compound; symmetry; case; theory; remark; result
Zn2TeSe; I-42d; -; r2SCAN+rVV10; -; "DOS effective mass md* of the conduction band 0.12 m0; Nc at room temperature 1e+18 per cm³; splitting between the lowest and second-lowest conduction bands 0.97 eV; hole effective mass 0.59 m0; valence band DOS mass 0.86 m0; effective density of states for holes at room temperature 2e+19 per cm³"
Al4Se4TeS; Pmm2, no. 25; (100) plane strained biaxially by +3%; CHGNet 0.3.0 (machine-learned potential); -; cell volume per atom 29.2 Å3/atom
MgTi3N4; Cmmm, no. 65; (1 1 0) surface, a half-occupied layer of MgTi termination above 2 N; DFT (r2SCAN); -; surface energy γ 2.84 J/m²
Ti6Cr6SnGe5; P21/m, no. 11; -; DFT (r2SCAN); -; "mass density 6.33 g/cm^3; formation energy ΔEcp relative to the most competing phases 75 meV per atom; cohesive energy Ec 4.35 eV per atom; N(EF) 0.51 per eV per atom"
K2PdO2; Immm, no. 71; -; DFT (r2SCAN); -; "upper limit of the phonon spectrum 604 cm-1; zone-center wavenumber νLO of the highest longitudinal mode 604 cm-1; mean phonon frequency 243 cm-1; Debye temperature from the mean phonon frequency 466 K; width of the largest phonon bandgap 107 cm-1; zero-point energy 45.2 meV per atom"
BCBF (BaCa(BO3)F); Cm, no. 8; -; DFT (r2SCAN); -; energy spacing of the two uppermost valence bands 0.48 eV
Cu2Co3PdSe8; R3m; -; DFT (r2SCAN); -; "reflectance dip wavelength 700 nm; reflectance at the dip 47 %"
AgNiScF6; P-31c; -; r2SCAN+U; -; "opposite-spin valence band edge below the VBM 0.02 eV; width of the fully spin-polarized energy window above the CBM 0.06 eV"
Te0.55Sb0.32Se0.13 glass; -; -; r2SCAN+rVV10; a learned potential made the glass; ρ 5.72 g/cm^3
SbSe2; C2/m, no. 12; ultrathin sheet, number of layers: 1; r2SCAN+D3(BJ); -; cleavage energy Ecl 0.38 J/m²
nickel bromide (NiBr2); R-3m, no. 166; -; r2SCAN+U+rVV10; -; mn* parallel to the (001) plane 2.0 m0
CsRbCa2Bi2; P4mm, no. 99; -; hybrid DFT (HSE06); -; cell volume per atom 44.7 Å3/atom
CsAgMnSe2; I-4m2, no. 119; -; r2SCAN+rVV10; -; magnetic moment 0.00 Bohr magnetons per atom
SrPd2Al2; P4/nmm, no. 129; -; DFT (r2SCAN); -; "closest Pd–Al contact distance 2.52 Å; closest Sr–Pd contact distance 3.32 Å"
Zr4GaGe3; Pm, no. 6; -; DFT (r2SCAN); metallic, and in good metals electrons carry most of the heat; "B/G 1.73; vl 5.68 km/s; transverse wave speed cT 3.25 km/s; average speed of sound 3.61 km/s; TD 403 K; minimum lattice contribution to the thermal conductivity 0.95 W m-1 K-1"
Sc8PdCu2; C2/m, no. 12; -; DFT (r2SCAN); -; ρλ figure of merit along the worst transport axis 67.4 ×10⁻¹⁶ Ω m²
β-PbO; Pbcm; (100) surface; r2SCAN+rVV10; -; surface energy γ 0.19 J/m²
SnTi2Te6; P-31m, no. 162; -; rVV10; -; lowest zone-centre optic mode frequency (negative when imaginary) 36.02 cm-1
monoclinic hafnium oxide; -; sulfur-sulfur pair (S_O–S_O); DFT (r2SCAN); a level of S_O–S_O may be missing; "(+4/+2) thermodynamic transition level above the valence band edge 0.68 eV; (+2/0) thermodynamic transition level above the valence band edge 1.72 eV; (0/-1) thermodynamic transition level above the valence band edge 4.66 eV"
Hf2MoSiC4; P3m1, no. 156; uniaxial strain ∥ [1-100]: +2.25%, transverse dimensions constant; PET-OMAD-S (machine-learned potential); -; lowest zone-centre optic mode frequency (negative when imaginary) 50.36 cm-1
Hf2PdIn; P4/mmm, no. 123; at the lattice parameters of Hf2CuIn; DFT (PBEsol); -; electron-phonon resistivity at 300 K 27.9 μΩ-cm
AuGa5Te8; P-42m; -; r2SCAN+rVV10; -; "mn* parallel to the (001) plane 0.20 m0; effective mass of electrons along the crystallographic c axis 0.27 m0"
LaRuRhGa2; I-4m2, no. 119; -; DFT (r2SCAN); -; electronic density of states at the Fermi level N(EF) 0.33 per eV per atom
C14H26NiO6; P-1; -; r2SCAN+rVV10; -; "hydrostatic pressure coefficient of the energy gap -76.0 meV/GPa; calculated hydrostatic deformation potential of the gap (dE_g/dlnV) 0.99 eV; calculated derivative of the smallest direct gap with respect to ln V 0.89 eV; bulk modulus B 13.0 GPa"
Ti3Mo3Sb2; R32; -; DFT (r2SCAN); -; "CIE L* 81; redness (a*) -1; b* value 0.00; colour coordinate C* (CIELAB) 1"
Mg2Ni3O8; P63mc; -; r2SCAN+U; -; energy spacing of the two uppermost valence bands 0.00 eV
V2PTe2; R-3m, no. 166; -; DFT (r2SCAN); -; Curie–Weiss θ -156 K
cubic titanium trifluoride; -; -; DFT (PBEsol); -; "single-crystal elastic constant C12 26.17 GPa; single-crystal elastic constant C44 20.28 GPa; largest single-site spin moment (m_max) 0.913 μ_B; VRH Poisson's ratio 0.316; vL (polycrystal) 7.733 km/s; polycrystalline transverse sound velocity 4.015 km/s"
Sc4SiS2; Cmcm, no. 63; -; DFT (r2SCAN); -; "electric field gradient Vzz at Si 2.67 ×10²¹ V/m²; EFG asymmetry parameter η at the Si site 0.82; electric field gradient Vzz at S -1.39 ×10²¹ V/m²; EFG asymmetry parameter η at the S site 0.60; magnitude of the S quadrupole coupling constant 2.34 MHz; highest ν_NQR(S) 1.24 MHz"
Ba2MnAs2; Ibam; at 300 K; r2SCAN+rVV10; -; "κL along a in a single 100 nm grain 1.2 W m-1 K-1; b-axis lattice thermal conductivity of a single 100 nm grain 0.97 W m-1 K-1; κL along c in a single 100 nm grain 1.9 W m-1 K-1"
Ba3Au2In; P4/mmm, no. 123; -; DFT (r2SCAN); -; "Im ε_inter at ħω = 3 eV 3.3; Im ε_inter at ħω = 5 eV 4.8"
CsBa(O2)2; I41/amd, no. 141; -; hybrid DFT (HSE06); -; calculated energy gap for one spin direction 5.60 eV